| Crystal | Space group | Method | Remark | ΔE vs. P4/nmm order [meV per atom] |
|---|---|---|---|---|
| AlGaSnBi2 | P42/mmc | HSE06 | doubtful: it includes the strain energy of another functional's geometry | -2.880 |